First-principles data

[HSE06 hybrid DFT] La5Pb2O12 (C2/m): unit cell volume = 620.1 Å³, number of atoms in the cell = 38, volume per atom = 16.32 Å³